DFT results

Q: What does r²SCAN+rVV10 give for MgIr3 (space group Imm2)?
A: The average DOS within approximately ±0.4 eV of the Fermi level is 0.519 states/eV per atom.

Q: What does vdW-DF2 give for Al₇N₅P₂ (space group I4̄m2)?
A: The average DOS within approximately ±0.4 eV of the Fermi level is 0.066 states/eV per atom.

Q: What does SCAN+rVV10 give for SSeTa (space group R3m) (periodic 1/1 multilayer)?
A: The average DOS within approximately ±0.4 eV of the Fermi level is 0.621 states/eV per atom.

Task: estimate the DFT (PBEsol) result for lead incorporated on the tin sublattice (site 1 of 4) in Ba₂Ga₃Sn₅ (space group C222) (1 out of 15).
Answer: average DOS within approximately ±0.4 eV of the Fermi level 0.442 states/eV per atom

Task: estimate the HSE06 hybrid DFT result for AsGa₄N₃ (space group Pmn2₁) (remark: doubtful).
Answer: average DOS within approximately ±0.4 eV of the Fermi level 0.058 states/eV per atom

Q: What does DFT (PBEsol) give for Cu₃Hf₃In₂Mg₃Zn (space group Imm2)?
A: The average DOS within approximately ±0.4 eV of the Fermi level is 0.337 states/eV per atom, the polycrystalline shear modulus in the Voigt-Reuss-Hill approximation is 42.28 GPa, the VRH Young's modulus is 110.7 GPa, the largest normal-mode wavenumber at the simulation cell's Brillouin-zone center is 268.1 cm-1, the mixing enthalpy with respect to F4̄3m MgHfCuZn and F4̄3m MgHfCuIn is -7.053 meV/atom and the ν_H is 0.309.

Task: estimate the HISS result for AlRhU (space group P6̄2m).
Answer: average DOS within approximately ±0.4 eV of the Fermi level 0.447 states/eV per atom, spin polarization near the Fermi level 2.58 % and max. atomic spin moment m_s 1.991 μ_B
When it is measured, the ordered moment is 0.94 μB (ZrNiAl type, for U, polarized neutron diffraction).

Q: What does r2SCAN meta-GGA give for InZr₄ (space group I4/m)?
A: The average DOS within approximately ±0.4 eV of the Fermi level is 1.069 states/eV per atom and the largest normal-mode wavenumber at the simulation cell's Brillouin-zone center is 201.1 cm-1.

Task: estimate the DFT (PBEsol) result for AgAuIn₄ (space group P3̄m1) (periodic 4/4 multilayer).
Answer: average DOS within approximately ±0.4 eV of the Fermi level 0.317 states/eV per atom

Task: estimate the HSE06 hybrid DFT result for V2CuGa (space group P21/m).
Answer: average DOS within approximately ±0.4 eV of the Fermi level 0.374 states/eV per atom

Q: What does r2SCAN meta-GGA give for titanium incorporated on the hafnium sublattice in MgZn2-type HfMn₂ (1 out of 12) (remark: doubtful)?
A: The average DOS within approximately ±0.4 eV of the Fermi level is 0.960 states/eV per atom, the spin polarization near the Fermi level is -0.82 %, the net spin magnetization integrated over the cell is 13.35 μ_B and the max. atomic spin moment m_s is 3.128 μ_B.

Task: estimate the r²SCAN+rVV10 result for Se₈VW₃ (space group Pmm2) ((010) in-plane biaxial strain of -0.5%).
Answer: average DOS within approximately ±0.4 eV of the Fermi level 0.284 states/eV per atom